* BaMgZnS₃ [Cmcm]: r2SCAN meta-GGA unit cell volume 534.5 Å³, number of formula units Z 4, volume per atom 22.27 Å³
* GaSi₃C₃N [C222₁]: r2SCAN meta-GGA unit cell volume (Z = 4) 336.6 Å³
* Ga4InN5 [R-3m]: PET-OMat-S (machine-learned potential) unit cell volume (hexagonal axes, 30 atoms) 312.8 Å³
* NbV₃Rh₄In₂ [Amm2]: r2SCAN meta-GGA volume of the conventional unit cell 306.7 Å³, number of atoms in the cell 20
* Nb₈Tc₂O₂₅ [I-4]: r2SCAN meta-GGA cell volume 958.3 Å³, number of atoms in the cell 70
* Na₃Sr₃P₂Sb [P-62m]: PET-OMAD-S (machine-learned potential) unit-cell volume 239.3 Å³, number of formula units Z 1, volume per atom 26.58 Å³
* Ba2Zr2Ge3O12 [R-3]: rigid-ion Morse (force field) volume of the unit cell (hexagonal axes, Z = 3) 715.1 Å³
* LiPaCS [R-3m]: r2SCAN meta-GGA unit cell volume (hexagonal axes) 404.2 Å³, number of atoms in the cell 24
* Gd₃FeO₆ [Cmc2₁]: r2SCAN meta-GGA unit cell volume 554.4 Å³, number of atoms in the cell 40
* Y10In3Bi3 [P-62m]: r2SCAN meta-GGA cell volume 468.8 Å³, number of formula units Z 1
* Gd₄SbSe₃ [I4/mmm]: r2SCAN+rVV10 unit cell volume (Z = 2) 414.7 Å³
* EuYb₂SbBr₃ [P4/mmm]: r2SCAN+rVV10 volume of the conventional unit cell (7 atoms) 225.3 Å³
* SrSn₂O₅ [Pbam]: r2SCAN meta-GGA volume of the unit cell 447.0 Å³, number of atoms in the cell 32
* BaSm₂CoO₅ [Immm]: r2SCAN+U unit cell volume (Z = 2) 261.5 Å³
* Co3NiRu4 [Im-3m]: MACE-MPA-0 (machine-learned potential) unit-cell volume (Z = 2) 200.6 Å³, volume per atom 12.54 Å³
* SrAgNiZn [R3m]: r2SCAN meta-GGA volume of the conventional unit cell (hexagonal axes, 12 atoms) 264.3 Å³
* C15 YIr₂ [Fd-3m]: DFT (PBE) unit cell volume 435.0 Å³, number of formula units Z 8
* BaCa₃Pd [Pm-3m]: PET-OMat-S (machine-learned potential) unit cell volume 195.6 Å³, number of formula units Z 1
* RbHgF₃ [Pnma]: r2SCAN+rVV10 conventional cell volume (Z = 4) 358.6 Å³
* Y₈Al₇VO₂₄ [P-1]: r2SCAN meta-GGA cell volume (40 atoms) 412.8 Å³
* rock salt strontium sulfide [Fm-3m]: DFT (PBEsol) unit cell volume 213.6 Å³, number of atoms in the cell 8, volume per atom 26.70 Å³
* Y-123 (yttrium barium copper oxide): r2SCAN+rVV10 unit-cell volume (13 atoms) 169.8 Å³
* BeZnSeTe [Ima2]: r2SCAN+D3(BJ) conventional cell volume 712.2 Å³, number of atoms in the cell 32
* BaPb₂Ti₃O₉ [Cmmm]: MACE-MPA-0 (machine-learned potential) unit-cell volume (Z = 2) 382.6 Å³
* NaLa2Pd3 [Cmcm]: r2SCAN meta-GGA cell volume (Z = 4) 594.7 Å³, volume per atom 24.78 Å³
* Mo₃Rh [Pm-3n]: r2SCAN+SOC volume of the unit cell 121.7 Å³, number of atoms in the cell 8, volume per atom 15.21 Å³
* CsMn₂F₆ [Fd-3m]: PBE+U volume of the conventional unit cell (Z = 8) 1249 Å³, volume per atom 17.35 Å³
* LiPbI3 [P3m1]: r2SCAN+rVV10 cell volume V 193.0 Å³, number of formula units Z 1
* Na₂LiCu₃Si₆ [R32]: r2SCAN meta-GGA unit cell volume (hexagonal axes, Z = 3) 774.4 Å³
* Ba2SnO4 [I4/mmm]: CHGNet 0.3.0 (machine-learned potential) volume of the unit cell (Z = 2) 239.3 Å³
* Hg4SSe3 [C2/m]: MACE-MPA-0 (machine-learned potential) cell volume 384.4 Å³, number of atoms in the cell 16, volume per atom 24.03 Å³
* Li₂TaTe₂ [P-4m2]: PET-OMat-S (machine-learned potential) (remark: doubtful: it relaxed to a cell whose proportions differ from the given one's by over 8%) conventional cell volume (5 atoms) 129.3 Å³, volume per atom 25.86 Å³